Computed values

Formula	Space group	Functional	Result
Ga2GeTe	I-42d	rev-vdW-DF2	cell volume 434.7 Å³; number of atoms in the cell 16
Sr2Ca2Bi2S	I4/mmm	PET-OMat-S (machine-learned potential)	cell volume (Z = 2) 483.6 Å³; volume per atom 34.54 Å³